Computed values

- Ca4CoNi3O4 [Fmmm, No. 69]: DFT-PBEsol unit cell volume (Z = 4) 676.3 Å³